First-principles data

r2SCAN with HSE06 band edges gives YSi on AlGaN2(000-1) (remark: this method failed its lab check) an n-type SBH of 1.91 eV and a p-type SBH of 2.27 eV.
r2SCAN+rVV10 with HSE06 band edges predicts that VIr3(100) on a Ca2ZnN2(001) substrate (remark: this method failed a lab check: a barrier's change between two metals on one substrate) has an n-type SBH of 0.323 eV and a p-type SBH of 1.28 eV.
r2SCAN with HSE06 band edges predicts that Nb3Pt on 4H-SiC(000-1) (remark: this method failed its lab check) has an n-type SBH of 1.10 eV and a p-type SBH of 2.03 eV.
r2SCAN with HSE06 band edges gives a RuGa/β-Ga2O3(001) Schottky contact (remark: this method failed its lab check) an n-type SBH of 1.26 eV and a p-type SBH of 2.93 eV.
r2SCAN+rVV10 with HSE06 band edges predicts that the NbC(100)/ML GeSe contact (remark: this method failed a lab check: a barrier's change between two contacts, against spectra) has an n-type SBH of 0.523 eV and a p-type SBH of 1.35 eV.
r2SCAN+rVV10 with HSE06 band edges predicts that P63/mmc Dy(10-10) on Cmcm InVO4(011) (remark: this method failed a lab check: a barrier's change between two metals on one substrate; 4f levels left out) has an n-type SBH of 0.39 eV and a p-type SBH of 4.26 eV.
r2SCAN+rVV10 with HSE06 band edges gives monoclinic MoO2(010) on a SrTiO3(100) substrate (remark: this method failed a lab check: a barrier's change between two metals on one substrate) an n-type SBH of 0.37 eV and a p-type SBH of 2.96 eV.
r2SCAN+rVV10 with HSE06 band edges gives monolayer α-In2Se3 (tetrahedral In down) on Td-MoTe2 (remark: this method failed a lab check: a barrier's change between two contacts, against spectra) an n-type SBH of 0.76 eV and a p-type SBH of 0.778 eV.
r2SCAN with hybrid band edges predicts that amorphous ScO1.29N0.14 on Si (remark: a learned potential made the glass; this method failed its lab check) has a conduction-edge offset (ScO1.29N0.14 minus Si) of 1.734 eV and a valence-edge offset (barrier for holes from Si into ScO1.29N0.14) of 2.204 eV.
r2SCAN with HSE06 band edges gives a VSi2/Ge(110) Schottky contact (remark: this method failed a lab check: a barrier's change between two nitrides or other such compounds on Si or Ge) an n-type SBH of 0.620 eV and a p-type SBH of 0.0327 eV.
r2SCAN+rVV10 with HSE06 band edges gives Rh(110) on a Te(10-10) substrate (remark: this method failed a lab check: a barrier's change between two metals on one substrate) an n-type SBH of 0.19 eV and a p-type SBH of 0.22 eV.
r2SCAN+rVV10 with HSE06 band edges predicts that Ti(0001) on a MgO(001) substrate has an n-type SBH of 1.96 eV.
r2SCAN+rVV10 with HSE06 band edges predicts that Ag(100) on a ZnAl2Te4(100) substrate, coincidence cell 2 (remark: this method failed a lab check: a barrier's change between two metals on one substrate) has an n-type SBH of 1.39 eV and a p-type SBH of 0.802 eV.
r2SCAN+rVV10 with HSE06 band edges gives Pm(0001) on an AlF3(0001) substrate (remark: this method failed a lab check: a barrier's change between two metals on one substrate; 4f levels left out) an n-type SBH of 2.16 eV and a p-type SBH of 8.58 eV.
r2SCAN+rVV10 with HSE06 band edges predicts that Ta2C(01-11) on an YScO3(001) substrate (remark: this method failed a lab check: a barrier's change between two metals on one substrate) has an n-type SBH of 2.41 eV and a p-type SBH of 3.90 eV.
r2SCAN with hybrid band edges predicts that amorphous In0.8La0.2O1.5 on monolayer MoTe2 (remark: a learned potential made the glass; this method failed its lab check) has a conduction-edge offset (In0.8La0.2O1.5 minus MoTe2) of 0.03 eV and a valence-edge offset (barrier for holes from MoTe2 into In0.8La0.2O1.5) of 1.776 eV.